Crystal & Symmetry & Theory & Remark & Result \\
\hline
K2NbOBr5 & P4mm & r2SCAN+rVV10 & - & cell volume 247.8 Å³; number of atoms in the cell 9; volume per atom 27.53 Å³ \\
Y2CoIr2Rh & C2/m & DFT (PBEsol) & - & unit cell volume (Z = 2) 199.6 Å³; volume per atom 16.63 Å³ \\
Ba6MoWO12 & R-3, rhombohedral & DFT (PBEsol) & - & cell volume V (hexagonal axes) 1081 Å³; number of formula units Z 3; volume per atom 18.01 Å³ \\
TiZnGa & P63/mmc, hexagonal & DFT (r2SCAN) & - & unit cell volume (6 atoms) 90.34 Å³; volume per atom 15.06 Å³ \\
MgNbZn2 & Fm-3m & HSE12 & - & unit cell volume (Z = 4) 261.2 Å³ \\
NaCl-type NaH & - & PBE+D3 & - & cell volume 105.0 Å³; number of formula units Z 4; volume per atom 13.12 Å³ \\
Fe3Ni5 & P2/m, monoclinic & HISS & doubtful: it relaxed to a cell whose proportions differ from the given one's by over 8% & unit cell volume (Z = 1) 95.84 Å³ \\
KAgSe & P4/nmm & hybrid DFT (HSE06) & - & cell volume 158.8 Å³; number of atoms in the cell 6; volume per atom 26.47 Å³ \\
GaAsO4 & I41/amd & MS0 & - & volume of the unit cell 253.1 Å³; number of atoms in the cell 24 \\
Mn3Nb6O11 & P-3m1, trigonal & DFT (r2SCAN) & - & volume of the conventional unit cell (Z = 1) 243.4 Å³ \\
Nb2O5 & P2/m, monoclinic & DFT (PBE) & - & cell volume (Z = 1) 98.32 Å³ \\
CaLaPH2 & Cmcm & DFT (r2SCAN) & - & volume of the unit cell 356.0 Å³; number of formula units Z 4 \\